Formula	Symmetry	Functional	Result
CdGa2Br2Cl6	No. 147	r²SCAN+rVV10	bromine 4p band centre (filled states only, valence band top at zero) -1.36 eV; Cl 3p orbital occupancy per atom 5.5; chlorine 3p band centre (filled states only, valence band top at zero) -2.90 eV
Sn4TeS3	No. 6	r²SCAN+rVV10	tellurium 5p band centre (filled states only, valence band top at zero) -2.99 eV; S 3p orbital occupancy per atom 4.6; sulfur 3p band centre (filled states only, valence band top at zero) -3.58 eV
CsLaTeBr2	No. 63	r²SCAN+rVV10	tellurium 5s band centre (filled states only, valence band top at zero) -9.36 eV; Te 5p orbital occupancy per atom 4.7; tellurium 5p band centre (filled states only, valence band top at zero) -0.89 eV; Br 4p orbital occupancy per atom 5.6; bromine 4p band centre (filled states only, valence band top at zero) -1.75 eV
MnGaBrCl4	No. 12	r²SCAN+U+rVV10	bromine 4p band centre (filled states only, valence band top at zero) -1.32 eV; Cl 3p orbital occupancy per atom 5.4; chlorine 3p band centre (filled states only, valence band top at zero) -2.44 eV
rubidium indium phosphide Rb3InP2	No. 2	r²SCAN+rVV10	phosphorus 3p band centre (filled states only, valence band top at zero) -1.31 eV
thallium titanium sulfide Tl2TiS4	No. 61	r²SCAN+rVV10	sulfur 3p band centre (filled states only, valence band top at zero) -2.62 eV
NaAg2Bi3S6	C2/m	r2SCAN	sulfur 3p band centre (filled states only, valence band top at zero) -2.78 eV
CuPt-ordered Ga2AsP	-	r2SCAN	arsenic 4p band centre (filled states only, valence band top at zero) -3.00 eV; P 3p orbital occupancy per atom 3.7; phosphorus 3p band centre (filled states only, valence band top at zero) -3.33 eV
BaSb2Se4	No. 14	r²SCAN+rVV10	selenium 4p band centre (filled states only, valence band top at zero) -2.24 eV